HgGeS (P3m1) by HSE06 => theoretical direct gap Eg^dir 1.70 eV, theoretical Eg^SOC 0.94 eV, theoretical minimum direct band gap with spin-orbit coupling 1.64 eV
Na3HoSc2Se6 (C2/m) by HSE06 (remark: 4f levels left out) => theoretical direct gap Eg^dir 2.97 eV
Ra2SnO4 (I4/mmm) by HSE06 => theoretical direct gap Eg^dir 4.22 eV, theoretical Eg^SOC 3.79 eV, theoretical minimum direct band gap with spin-orbit coupling 4.10 eV
NaSeO2Br (P21/m) by HSE06 => theoretical direct gap Eg^dir 3.10 eV, theoretical Eg^SOC 2.58 eV